{"formula": "Pd3CaSi2", "sg": "Imma, no. 74", "xc": "r²SCAN", "stiffness matrix element C11 [GPa]": 256, "stiffness matrix element C12 [GPa]": 89.1, "stiffness matrix element C13 [GPa]": 102, "stiffness matrix element C22 [GPa]": 179, "stiffness matrix element C23 [GPa]": 87.4, "stiffness matrix element C33 [GPa]": 194}